First-principles data

HSE06 predicts that the Cl–Ge complex (Cl_O–Ge_Ga) in β-gallium(III) oxide has a metastable charge-state transition level (+2/+1) referenced to the VBM of 4.01 eV, a metastable charge-state transition level (+2/+1) under the CBM of 0.18 eV, a metastable charge-state transition level (+1/0) referenced to the VBM of 3.65 eV and a metastable charge-state transition level (+1/0) under the CBM of 0.53 eV. r2SCAN predicts that substitutional F on the O site (F_O) in alpha-quartz silicon dioxide (P3₂21) has a metastable charge-state transition level (+1/0) referenced to the VBM of 4.51 eV and a metastable charge-state transition level (0/−1) referenced to the VBM of 4.10 eV.